First-principles data

Q: What does rigid-ion Morse (force field) give for titanium oxide (TiO2) [P63/mmc, hexagonal]?
A: The unit-cell volume (12 atoms) is 279.3 Å³.

Q: What does r2SCAN-L give for GaAl3N4 [Amm2]?
A: The unit-cell volume is 170.7 Å³ and the number of formula units Z is 2.

Q: What does DFT-r2SCAN give for vanadium oxide (VO) [R-3m, rhombohedral]?
A: The unit-cell volume (hexagonal axes, 6 atoms) is 52.56 Å³.

Q: What does DFT-r2SCAN give for intermetallic TiNb3Ni12 [Pmm2, orthorhombic]?
A: The unit-cell volume is 190.4 Å³, the number of atoms in the cell is 16 and the volume per atom is 11.90 Å³.

Q: What does DFT-r2SCAN give for cerium americium oxide (CeAm3O8) [R-3m, rhombohedral]?
A: The unit-cell volume (hexagonal axes) is 471.2 Å³ and the number of formula units Z is 3.

Q: What does DFT-r2SCAN give for zinc bismuth oxide (Zn4Bi2O) [I4/mmm, tetragonal]?
A: The unit-cell volume (Z = 2) is 276.1 Å³.

Task: estimate the PET-OMat-S (machine-learned potential) result for Li2Fe2PSb [P4mm, tetragonal].
Answer: unit-cell volume 92.81 Å³ and number of atoms in the cell 6

Task: estimate the r2SCAN+rVV10 result for yttrium germanide (Y5Ge6) [Cmcm, orthorhombic].
Answer: unit-cell volume 973.3 Å³, number of atoms in the cell 44 and volume per atom 22.12 Å³

Task: estimate the r2SCAN+D4 result for (H2S2)(Br2) [P-1, triclinic].
Answer: unit-cell volume (6 atoms) 124.8 Å³

Task: estimate the DFT-PBE result for intermetallic AgIn2 [R3m, rhombohedral].
Answer: unit-cell volume (hexagonal axes) 211.7 Å³ and number of formula units Z 3

Q: What does PET-OMat-S (machine-learned potential) give for intermetallic DyCu2Ga2 [I4/mmm, tetragonal]?
A: The unit-cell volume (10 atoms) is 172.7 Å³ and the volume per atom is 17.27 Å³.

Q: What does CHGNet 0.3.0 (machine-learned potential) give for rutile SnO2?
A: The unit-cell volume is 75.57 Å³ and the number of formula units Z is 2.